Simulation summary

Within r2SCAN+U+rVV10 shifted to the HSE06 gap, orthorhombic TiBr2Cl in No. 38 is found to have a refractive index in the long-wavelength limit of 2.04, a high-frequency dielectric constant of 4.15, an index of refraction n for 589 nm light of 2.14, a long-wavelength Δn of 0.194, a birefringence at 589 nm of 0.240 and an optical absorption edge at 1 μm⁻¹ (direct transitions only) of 2.51 eV.